DFT results

Compound	Space group	Case	Theory	Remark	Result
Ca4LaAu5	P4/mmm	-	r2SCAN	-	stiffness coefficient c11 80.8 GPa; stiffness coefficient c12 45.6 GPa; stiffness coefficient c13 43.0 GPa; stiffness coefficient c33 86.5 GPa; stiffness coefficient c44 23.3 GPa; stiffness coefficient c66 23.9 GPa
MoNbRuV	F-43m	-	r2SCAN	-	interband imaginary permittivity ε″ at 3 eV 26; interband imaginary permittivity ε″ at 5 eV 15
PuNTe	P4/nmm	-	PBEsol+SOC	-	calculated band-gap energy 0.00 eV
Ca2Ni6As5	I4/mmm	-	r2SCAN	-	average Bader volume of Ca 13.0 Å3; average Bader volume of Ni 12.9 Å3; average Bader volume of As 19.8 Å3
amorphous Sn45Zn21Ga20Zr14 oxide	-	-	r²SCAN+rVV10	a learned potential made the glass	Cahill-Pohl lower limit to the thermal conductivity at room temperature 1.0 W/(m K); Cahill minimum lattice thermal conductivity κ_min at high temperature 1.2 W/(m K); longitudinal sound velocity vl 5.55 km/s; transverse speed of sound 2.86 km/s
anti-Ruddlesden-Popper Ca4OSb2	I4/mmm	-	r²SCAN+rVV10	-	specific heat at constant volume at 298 K 0.387 J g⁻¹ K⁻¹
La3NOS2	C2/m	Mg-on-La substitution, Wyckoff site 4i, x = 0.2, y = 0, z = 0.67	r²SCAN with HSE06 band edges	-	full width at half maximum of the emission band at room temperature for electron capture at charge 0 0.47 eV
double perovskite Ba2O6SbSc	-	mobile electrons	r²SCAN + spin-orbit coupling	-	peak τ-scaled power factor σS²/τ at room temperature 9.4 ×10¹⁰ W/(m K² s); peak τ-scaled power factor σS²/τ at 600 K 25 ×10¹⁰ W/(m K² s); peak τ-scaled power factor σS²/τ at 900 K 44 ×10¹⁰ W/(m K² s)
Ir2CuB	Cmcm	-	r2SCAN	-	bare plasma frequency ωpl 5.00 eV; square root of the mean-square Fermi velocity 4.24 ×10⁵ m/s; λ × ρ0 9.91 ×10⁻¹⁶ Ω m²; smallest principal plasma frequency 3.73 eV; maximum plasma energy ħω_p 6.19 eV; ρλ along the most favorable axis 6.98 ×10⁻¹⁶ Ω m²
LaOSn	P4/nmm	(001) surface plane, outermost layer Sn, subsurface Sn	r2SCAN	-	WF 4.43 eV
Al10Ta	Fd-3m	-	r2SCAN	-	Re(ε) at 633 nm -7.6; Im(ε) at 633 nm 33
BeCd3O4	Pmn21	T = 600 K	r2SCAN	-	cutoff frequency for 50% of the phonon heat transport 48 cm-1; cutoff frequency for 90% of the phonon heat transport 114 cm-1
Ni3O6Se	R3	-	r²SCAN+U	-	ρ_calc 5.98 g/cm3; energy relative to competing phases 48 meV atom⁻¹
amorphous Si67H33 at 2.182 g/cm³	-	-	r2SCAN	a learned potential made the glass	static dielectric constant 13.842
Mg7Pd4Sr3	C2/m	-	r2SCAN	-	unscreened Drude plasma energy 4.09 eV; lowest unscreened intraband plasma energy over electric-field directions 3.63 eV; energy of the lowest plasmon mode 7.80 eV; quasi-static Q_LSPR (−ε1/ε2) at 633 nm 1.4; total solar absorptance of an opaque surface 26 %; VLT (10 nm film) 42 %
B4Ir3Pu2Rh3	P6/mmm	1:1 superlattice	PET-OMat-S (machine-learned potential)	-	average volume per atom 13.4 A^3/atom
BiSeBr (bismuth selenide bromide)	P63mc	-	r²SCAN+rVV10 shifted to the HSE06 gap	-	calculated onset energy in excess of the band gap Eg 0.10 eV; direct-transition absorption onset at α = 10 × 10⁴ cm⁻¹ 2.73 eV; optical absorption coefficient for vertical transitions at a wavelength of 589 nm 1.8 per μm; η_max of an ideal 0.5 μm thick solar cell (direct transitions only) 21.6 %
FK5O16Pr4Si4	I-4	-	HSE06	-	ε∞ 2.98; refractive index 1.73; birefringence magnitude 0.003; below-bandgap Fresnel reflectance 0.071; electronic polarizability volume 40.3 Å³ per formula unit
HfTiCoRh	F-43m	-	r2SCAN	-	occupation n_5d per Hf atom 3.1; EF-referenced center of mass of the occupied Hf 5d partial DOS -3.01 eV; occupation n_3d per Ti atom 2.8; EF-referenced center of mass of the occupied Ti 3d partial DOS -2.32 eV; occupation n_3d per Co atom 7.8; EF-referenced center of mass of the occupied Co 3d partial DOS -2.62 eV
Cu2GeHgSe3Te	Cm	-	r²SCAN + spin-orbit coupling	The undoped crystal's own electrons and holes change the coefficient by 10 μV/K or more up to 10¹⁹ per cm³ at 300 K, up to 10²⁰ at 600 K and up to 10²⁰ at 900 K, and the second set's often at heavier doping and lower temperature too. Those values, of which some even have their sign reversed, hang on the overlap, and on giving electrons and holes the same relaxation time. r2SCAN can close a real gap. HSE06 gives these bands a gap of 0.38 eV	intrinsic Seebeck coefficient along the direction of highest electrical conductivity at room temperature -44 μV K⁻¹; intrinsic Seebeck coefficient along the direction of highest electrical conductivity at 600 K -49 μV K⁻¹; intrinsic Seebeck coefficient along the direction of highest electrical conductivity at 900 K -49 μV K⁻¹; intrinsic Seebeck coefficient along the second most conductive axis at room temperature -67 μV K⁻¹; intrinsic Seebeck coefficient along the second most conductive axis at 600 K -80 μV K⁻¹; intrinsic Seebeck coefficient along the second most conductive axis at 900 K -82 μV K⁻¹
Ag2Al2Se3Te	C2	mobile electrons	r²SCAN + spin-orbit coupling	-	S at carrier concentration 1e+18 cm⁻³ and T = 900 K -410 μV K⁻¹; S at carrier concentration 1e+19 cm⁻³ and T = 900 K -221 μV K⁻¹; S at carrier concentration 1e+20 cm⁻³ and T = 900 K -80 μV K⁻¹
AlCs3Ge2O7	C2/c	-	r2SCAN	-	magnitude of the Ge quadrupole coupling constant 42.8 MHz; highest ν_NQR(Ge) 6.96 MHz
S8TaV4	C2/m	-	AM05	-	density of states within about 0.4 eV of the Fermi energy 0.845 states/eV per atom; electron spin polarization in an energy window around EF 15.65 %; max. atomic spin moment ms 1.159 μ_B
Yb4MgPd	F-43m	-	r2SCAN	-	average Bader volume of Yb 25.3 Å3; average Bader volume of Mg 34.1 Å3; average Bader volume of Pd 36.2 Å3
AgAuYZn	F-43m	-	r2SCAN	-	unscreened Drude plasma energy 5.69 eV; energy of the lowest plasmon mode 11.74 eV; quasi-static Q_LSPR (−ε1/ε2) at 633 nm 1.6; total solar absorptance of an opaque surface 30 %; VLT (10 nm film) 51 %; ⟨ε2^inter⟩ (800–2500 nm) 37
zircon-type terbium orthovanadate	-	T = 300 K	r2SCAN	-	lattice thermal conductivity 8.6 W/(m K); kL (no isotope scattering) 8.6 W/(m K); κL at 100 nm grain size 5.7 W/(m K); lattice heat diffusivity 3.7 mm²/s; isochoric heat capacity per unit volume 2.29 MJ/(m³ K); mode-heat-capacity-weighted average anharmonic linewidth as a percentage of frequency 2.1
BaCs2Pb2Se4	C2/m	-	r²SCAN+rVV10	-	distance between the nearest lead and selenium atoms 2.72 angstrom; distance between the nearest barium and selenium atoms 3.24 angstrom; distance between the nearest cesium and selenium atoms 3.63 angstrom
BaZnP	C2/m	-	r²SCAN+rVV10	-	L* (CIELAB colour) 65; a* -1; CIELAB b* -3; C*ab 3
Cs2AgICl4	Imma	-	r²SCAN+rVV10	-	average volume per atom 36.8 A^3/atom
Ca6GaN5	P63/mcm	Ga-on-N antisite, Wyckoff position 6g (0.7, 0, 0.25)	r²SCAN with HSE06 band edges	further charges may be stable	number of unpaired electrons (q = +4) 0.00; number of unpaired electrons (q = +3) 1; number of unpaired electrons (q = +2) 0.00
Ti6NbRh5	Immm	-	r2SCAN	-	Re(ε) at 633 nm -4.9; Im(ε) at 633 nm 31
Ca2F2Se	I4/mmm	-	r2SCAN	-	calcium electric field gradient (Vzz) 0.80 ×10²¹ V/m²; electric field gradient asymmetry η at the calcium nucleus 0.00; magnitude of the Ca quadrupole coupling constant 0.791 MHz; highest ν_NQR(Ca) 0.169 MHz; selenium electric field gradient (Vzz) -0.74 ×10²¹ V/m²; electric field gradient asymmetry η at the selenium nucleus 0.00